Simulation summary

## Ni₄Sc₃As₄ [Immm]
DFT (r2SCAN) results
unit cell volume: 326.3 Å³
number of formula units Z: 2

## Mo₅Nb₅Si₆ [Cm]
DFT (r2SCAN) results
cell volume V: 482.2 Å³
number of atoms in the cell: 32
volume per atom: 15.07 Å³

## WSTe [R3m]
PBE+D3(BJ) results
cell volume (hexagonal axes): 182.3 Å³
number of atoms in the cell: 9

## ZrBa₂Li₂S₅ [C2/m]
DFT (r2SCAN) results
unit cell volume: 469.7 Å³
number of atoms in the cell: 20

## Ca3Ag2AuPSb2 [Amm2]
PET-OMat-S (machine-learned potential) results
cell volume V (Z = 2): 425.8 Å³
volume per atom: 23.65 Å³

## InAgLi₄Si₂ [R-3m]
PET-OMat-S (machine-learned potential) results
conventional cell volume (hexagonal axes): 372.3 Å³
number of atoms in the cell: 24

## PbSb2O6-type calcium metaantimonate
DFT (r2SCAN) results
cell volume (Z = 1): 120.6 Å³

## LiICl₂ [P6₃/mmc]
SCAN+rVV10 results
unit cell volume (Z = 2): 208.8 Å³
volume per atom: 26.10 Å³

## Cu2AlBS4 [I-42m]
DFT (r2SCAN) results
conventional cell volume: 257.9 Å³
number of formula units Z: 2
volume per atom: 16.12 Å³

## NbLuBa₂O₆ [Fm-3m]
DFT (r2SCAN) results
volume of the conventional unit cell (Z = 4): 589.6 Å³
volume per atom: 14.74 Å³

## HgCd₃S₄ [Pmm2]
DFT (r2SCAN) results
conventional cell volume: 205.3 Å³
number of formula units Z: 1

## ZnMgO₂ [I4₁/amd]
PET-MAD-S 1.6+D3(BJ) (machine-learned potential) results
unit-cell volume: 150.6 Å³
number of formula units Z: 4